Simulation summary

We ran r2SCAN on Na3Cd2HfO6 [C2/m] and found that its energy above the hull (EAH) is 58 meV per atom, its cohesion energy is 4.38 eV atom⁻¹, its density of states at the Fermi energy is 0.30 per eV per atom, its bare Sommerfeld coefficient is 8.5 mJ/(mol K²), its theoretical density is 6.20 g/cc and its ΔHf (incl. SOC) is -1.983 eV atom⁻¹. We ran r2SCAN on Pu3Ga4Al7 [C2/m] and found that its energy above the hull (EAH) is 0.0 meV per atom, its cohesion energy is 3.72 eV atom⁻¹, its density of states at the Fermi energy is 0.54 per eV per atom, its bare Sommerfeld coefficient is 17.9 mJ/(mol K²), its theoretical density is 7.52 g/cc and its ΔHf (incl. SOC) is -0.405 eV atom⁻¹. When As2Se3 glass is calculated with r2SCAN+rVV10 (remark: a learned potential made the glass), the vibrational entropy (300 K) is 5.06 k_B per atom and the ZPE is 26.1 meV per atom. When Sr2RhZn [Amm2] is calculated with r2SCAN, the energy above the hull (EAH) is 53 meV per atom, the cohesion energy is 2.95 eV atom⁻¹, the density of states at the Fermi energy is 0.47 per eV per atom, the bare Sommerfeld coefficient is 4.44 mJ/(mol K²) and the theoretical density is 5.04 g/cc. When PdAu2 [Cmcm] is calculated with PBEsol+DMFT, the Sommerfeld coefficient is 2.259 mJ/(mol K²). We ran r2SCAN on HfTiAs2 [P-3m1] and found that its energy above the hull (EAH) is 22 meV per atom, its cohesion energy is 5.28 eV atom⁻¹, its density of states at the Fermi energy is 0.64 per eV per atom, its bare Sommerfeld coefficient is 6.08 mJ/(mol K²), its theoretical density is 8.24 g/cc and its ΔHf (incl. SOC) is -1.084 eV atom⁻¹. When Co5Al4Ge [P4/mmm] is calculated with r2SCAN, the energy above the hull (EAH) is 37 meV per atom, the cohesion energy is 4.60 eV atom⁻¹, the density of states at the Fermi energy is 0.26 per eV per atom, the bare Sommerfeld coefficient is 6.1 mJ/(mol K²) and the theoretical density is 6.86 g/cc. When La3NiSn3 [C2/m] is calculated with r2SCAN, the energy above the hull (EAH) is 26 meV per atom, the cohesion energy is 4.53 eV atom⁻¹, the density of states at the Fermi energy is 0.63 per eV per atom, the bare Sommerfeld coefficient is 10.43 mJ/(mol K²), the theoretical density is 6.99 g/cc and the ΔHf (incl. SOC) is -0.787 eV atom⁻¹. When LaBiO2Se [P2_1/m] is calculated with r2SCAN, the phonon entropy at 50 K is 22.0 J/(mol K), the phonon entropy at 100 K is 59.0 J/(mol K), the phonon entropy at 200 K is 118.5 J/(mol K), the phonon entropy at 298 K is 161.0 J/(mol K), the phonon entropy at 600 K is 243.0 J/(mol K) and the phonon entropy at 1000 K is 305.5 J/(mol K). We ran r2SCAN on Pd2RhSn [I-4m2] and found that its energy above the hull (EAH) is 56 meV per atom, its cohesion energy is 4.60 eV atom⁻¹, its density of states at the Fermi energy is 0.39 per eV per atom, its bare Sommerfeld coefficient is 3.68 mJ/(mol K²), its theoretical density is 11.45 g/cc and its ΔHf (incl. SOC) is -0.369 eV atom⁻¹. Experiment gives LaTe (Fm-3m) a Sommerfeld coefficient of 5.24 mJ/(mol K²) (NaCl type, separated from specific heat at medium temperatures). When B1 lanthanum monotelluride is calculated with r2SCAN, the superconducting gap parameter Δ is 0.080 meV, the London penetration length is 49 nm, the superconducting coherence length is 1200 nm, the renormalized Sommerfeld coefficient γ0(1 + λep) is 5.2 mJ/(K² mol of formula units), the sum of the spin-up and spin-down DOS at the Fermi energy is 0.74 per eV per atom and the unscreened plasma energy ħω_pl is 4.9 eV. When SrCdSn2O6 [R3] is calculated with PBEsol, the orientationally averaged electronic relative permittivity εr,∞ is 4.425, the mean linear expansion coefficient α at 300 K is 7.284 ppm/°C, the Grüneisen parameter at 300 K is 1.108, the constant-pressure heat capacity (Cp) at 300 K is 202.7 J/(mol K), the standard entropy at 298.15 K is 223.9 J/(mol K) and the polarization-averaged long-wavelength refractive index is 2.104. We ran PBEsol+DMFT on a (100)-oriented slab of CaCo4As2 (about 14 Å thick (on the ordered crystal's own axes)) and found that its Sommerfeld coefficient is 44.289 mJ/(mol K²). We ran r2SCAN on CaAgGa6 [P4/mmm] and found that its energy above the hull (EAH) is 20 meV per atom, its cohesion energy is 2.99 eV atom⁻¹, its density of states at the Fermi energy is 0.26 per eV per atom, its bare Sommerfeld coefficient is 4.96 mJ/(mol K²) and its theoretical density is 5.98 g/cc. We ran r2SCAN on V8Mn2Co [C2/m] and found that its energy above the hull (EAH) is 43 meV per atom, its cohesion energy is 4.51 eV atom⁻¹, its density of states at the Fermi energy is 0.67 per eV per atom, its bare Sommerfeld coefficient is 17.4 mJ/(mol K²) and its theoretical density is 7.06 g/cc. We ran r2SCAN on Sr3Ga3Al2 [Cmcm] and found that its energy above the hull (EAH) is 16 meV per atom, its cohesion energy is 3.10 eV atom⁻¹, its density of states at the Fermi energy is 0.30 per eV per atom, its bare Sommerfeld coefficient is 5.68 mJ/(mol K²) and its theoretical density is 4.25 g/cc. When La2Pd2Si [Immm] is calculated with r2SCAN, the energy above the hull (EAH) is 62 meV per atom, the cohesion energy is 5.02 eV atom⁻¹, the density of states at the Fermi energy is 0.30 per eV per atom, the bare Sommerfeld coefficient is 3.50 mJ/(mol K²) and the theoretical density is 7.73 g/cc. We ran r2SCAN on AuHg2InTe4 [I-42m] and found that its minimum optical phonon frequency ω_min at the Γ point (imaginary modes negative) is 17.34 cm⁻¹, its mean linear expansion coefficient α at 300 K is 6.904 ppm/°C, its Grüneisen parameter at 300 K is 0.772, its constant-pressure heat capacity (Cp) at 300 K is 196.56 J/(mol K) and its standard entropy at 298.15 K is 418.00 J/(mol K). We ran PBEsol+DMFT on CdRuNi2C [P4/mmm] and found that its Sommerfeld coefficient is 4.965 mJ/(mol K²). When BiNb6Te8 [P-3] is calculated with r2SCAN, the energy above the hull (EAH) is 80 meV per atom, the cohesion energy is 4.38 eV atom⁻¹, the density of states at the Fermi energy is 0.43 per eV per atom, the bare Sommerfeld coefficient is 15.0 mJ/(mol K²), the theoretical density is 8.07 g/cc and the ΔHf (incl. SOC) is -0.457 eV atom⁻¹. We ran r2SCAN on BaCu2Sn2 [C2/m] and found that its energy above the hull (EAH) is 34 meV per atom, its cohesion energy is 3.65 eV atom⁻¹, its density of states at the Fermi energy is 0.41 per eV per atom, its bare Sommerfeld coefficient is 4.90 mJ/(mol K²), its theoretical density is 6.81 g/cc and its ΔHf (incl. SOC) is -0.383 eV atom⁻¹. When Ag2AlBSe4 [I-4] is calculated with PET-OMAD-S (machine-learned potential), the mean linear expansion coefficient α at 300 K is 10.55 ppm/°C, the Grüneisen parameter at 300 K is 1.250, the constant-pressure heat capacity (Cp) at 300 K is 181.12 J/(mol K) and the standard entropy at 298.15 K is 279.92 J/(mol K). When InV2O6 [P21/m] (double counting: following, bands: pbesol, kelvin: 600) is calculated with PBEsol+DMFT at 600 K, the relative DMFT spectral weight of the magnetic ions at the poorer gap edge (taken as 0 for no gap or a gap set by a wide band) is 0.00 % and the electronic heat capacity coefficient by DMFT is 25.2 mJ/(mol K²). We ran r2SCAN on ErNiSi3 [Cmmm] and found that its phonon entropy at 50 K is 8.0 J/(mol K), its phonon entropy at 100 K is 34.5 J/(mol K), its phonon entropy at 200 K is 88.0 J/(mol K), its phonon entropy at 298 K is 128.5 J/(mol K), its phonon entropy at 600 K is 209.5 J/(mol K) and its phonon entropy at 1000 K is 272.0 J/(mol K).